First-principles data

Compound & Symmetry & Theory & Result \\
\hline
Cs3LaBr6 & P2_1/c & r2SCAN+rVV10 & cell volume V 881.2 Å³; number of atoms in the cell 20 \\
LuMg2Ir & Cmcm & DFT (r2SCAN) & cell volume V (Z = 4) 330.2 Å³ \\
CaTaNO2 & P4mm & DFT (r2SCAN) & cell volume V 67.01 Å³; number of atoms in the cell 5 \\
LiNaMoSe4 & I-4 & DFT (r2SCAN) & cell volume V (Z = 2) 450.9 Å³ \\
wurtzite InP & P63mc & DFT (PBEsol) & cell volume V 101.5 Å³; number of formula units Z 2 \\
La8ZnIn2 & C2/m & DFT (r2SCAN) & cell volume V (Z = 2) 716.1 Å³ \\
ZrHfC & R3m & DFT (r2SCAN) & cell volume V (hexagonal axes) 151.4 Å³; number of formula units Z 3 \\
NiCu & P-6m2 & PET-OMat-S (machine-learned potential) & cell volume V (Z = 1) 22.39 Å³ \\